cubic Ni3Ga3Si4 (space group Im-3m) was studied in a learned potential, quasi-harmonic to first order, on a structure that the potential relaxed and DFT didn't, where its mean linear thermal expansion at 300 K by a learned potential equals 12.1 10⁻⁶/K, its mean linear thermal expansion from 300 to 1000 K by a learned potential equals 13.0 10⁻⁶/K, its mean Grüneisen parameter at 300 K by a learned potential equals 1.81, its thermal pressure coefficient at 300 K by a learned potential equals 4.95 MPa/K, its thermal expansion along a at 300 K by a learned potential equals 12.1 10⁻⁶/K and its thermal expansion along b at 300 K by a learned potential equals 12.1 10⁻⁶/K.

Within a learned potential, quasi-harmonic to first order, on a structure that the potential relaxed and DFT didn't, LaRh6CuGa9 (space group I4mm) is found to have a mean linear thermal expansion at 300 K by a learned potential of 12.6 10⁻⁶/K, a mean linear thermal expansion from 300 to 1000 K by a learned potential of 13.0 10⁻⁶/K, a mean Grüneisen parameter at 300 K by a learned potential of 2.08, a thermal pressure coefficient at 300 K by a learned potential of 5.44 MPa/K, a thermal expansion along a at 300 K by a learned potential of 11.2 10⁻⁶/K and a thermal expansion along b at 300 K by a learned potential of 11.2 10⁻⁶/K.